Simulation summary

| crystal | symmetry | system | theory | remark | result |
|---|---|---|---|---|---|
| TiTaFeRu | #99 | - | r²SCAN | - | Fermi-level DOS projected onto Ti 3d orbitals (per eV per Ti atom) 0.51; Fermi-level DOS projected onto Ta 5d orbitals (per eV per Ta atom) 0.55; Fermi-level DOS projected onto Fe 3d orbitals (per eV per Fe atom) 0.54; Fermi-level DOS projected onto Ru 4d orbitals (per eV per Ru atom) 0.23 |
| Mg₂Pt₅Au | #55 | - | r²SCAN | - | average Bader charge of Mg 1.66 e; average Bader charge of Pt -0.57 e; average Bader charge of Au -0.47 e |
| C₁₈H₂₄CuN₁₂O₁₀V₂ | #2 | - | r2SCAN+rVV10 | - | size of the V NMR quadrupolar coupling C_Q 6.39 MHz; highest pure quadrupole resonance frequency of vanadium 1.24 MHz |
| Fr₂RbYbCl₆ | #225 | - | r2SCAN+rVV10 | - | formation energy -2.39 eV per atom |
| Ta₄Ru₅Ga | #123 | - | r²SCAN | - | J_s 0.053 T; DOS spin polarization at E_F -19 % |
| AgAu₃Zn₅ | #193 | - | r²SCAN | - | ρλ along the worst axis 15.4 ×10⁻¹⁶ Ω m² |
| alpha-quartz SiO₂ | - | complex of substitutional C on the Si site and substitutional Mg on the Si site | HSE | the host may rearrange around C_Si–Mg_Si(+1); C_Si–Mg_Si can rearrange into a lower defect | net magnetic moment of the defect with charge +1 1 μB |
| ScB₂N₃ | #176 | - | rVV10 | - | formation energy -1.10 eV per atom |
| NiPS₃ | #12 | - | r2SCAN+D3 | in its own antiferromagnetic order | magnetic moment per atom 0.00 μ_B/atom |
| Si₂Te | #63 | - | r2SCAN+rVV10 | - | modulus of rigidity (G) 22 GPa; modulus of elasticity 54 GPa |
| W₄Si₃Ge₅ | #44 | - | PET-OMAD-S (machine-learned potential) | - | lowest optical phonon frequency at Γ (imaginary shown as negative) 130.8 cm^-1 |
| TaNiRu | Cm | - | r²SCAN | - | formation energy -0.30 eV per atom |
| BaWO2F4 | P2/c | - | r²SCAN | - | average Bader charge of Ba 1.77 e; average Bader charge of W 3.19 e; average Bader charge of O -0.99 e; average Bader charge of F -0.75 e |
| MgNiF₆ | #148 | - | r2SCAN+U | - | mass density 3.73 g/cm^3; energy relative to the most stable decomposition products -45 meV atom⁻¹ |
| BiMn₂F₉ | #164 | - | PET-OMat-S (machine-learned potential) | - | lowest optical phonon frequency at Γ (imaginary shown as negative) -526.5 cm^-1 |
| CaMnGa₃ | #119 | - | r²SCAN | - | Fermi-level DOS projected onto Ca 3d orbitals (per eV per Ca atom) 0.18; Fermi-level DOS projected onto Mn 3d orbitals (per eV per Mn atom) 0.43; Fermi-level DOS projected onto Ga 4s orbitals (per eV per Ga atom) 0.033; Fermi-level DOS projected onto Ga 4p orbitals (per eV per Ga atom) 0.19 |
| CoNiAg | I4mm | - | EAM (force field) | - | VRH shear modulus G 43.57 GPa; E_VRH 117.8 GPa; Poisson's ratio ν_H in the Hill approximation 0.352; isotropic aggregate V_P 4.521 km/s; aggregate shear-wave velocity V_S 2.161 km/s; Debye temperature Θ_D from the average sound velocity 304.8 K |
| CaAl₂As₂O₇ | #155 | at T = 300 K | r²SCAN | - | phonon frequency below which 50% of the heat is carried for a grain size of 100 nm 79 cm^-1; phonon frequency below which 90% of the heat is carried for a grain size of 100 nm 183 cm^-1 |
| AgInSeS | #9 | at T = 300 K | r2SCAN+rVV10 | - | a-axis lattice thermal conductivity 0.48 W m⁻¹ K⁻¹; κ_lat (b axis) 0.42 W m⁻¹ K⁻¹; lattice part of the thermal conductivity along c 0.56 W m⁻¹ K⁻¹ |
| Ti4AlN2 | Cmcm | - | r²SCAN | - | elastic stiffness constant C44 106 GPa; elastic stiffness constant C55 146 GPa; elastic stiffness constant C66 167 GPa |
| Cu3Si | Pmmn | - | r²SCAN | - | average phonon frequency of the Cu atoms 160 cm^-1; average phonon frequency of the Si atoms 261 cm^-1 |
| Hf₃TaIn₈ | #139 | - | MACE-MPA-0 (machine-learned potential) | - | VRH shear modulus G 27.13 GPa; E_VRH 73.41 GPa; highest Γ-point phonon frequency of the simulation cell 163.6 cm^-1; mixing energy relative to HfIn₂ and TaIn₂ in the P4/mmm structure 4.756 meV atom⁻¹; Poisson's ratio ν_H in the Hill approximation 0.353; isotropic aggregate V_P 3.483 km/s |
| Mg₂Ga₂Se₂S₃ | #164 | - | r2SCAN+rVV10 | - | average phonon frequency of the Mg atoms 227 cm^-1; average phonon frequency of the Ga atoms 181 cm^-1; average phonon frequency of the Se atoms 158 cm^-1; average phonon frequency of the S atoms 242 cm^-1 |
| C11H14BrNO3 | P21 | - | r2SCAN+rVV10 | - | 2p orbital population per C atom (occupied states) 2.7; VBM-referenced center of mass of the occupied C 2p partial DOS -4.68 eV; 1s orbital population per H atom (occupied states) 0.7; VBM-referenced center of mass of the occupied H 1s partial DOS -4.93 eV; 2p orbital population per O atom (occupied states) 4.6; VBM-referenced center of mass of the occupied O 2p partial DOS -3.45 eV |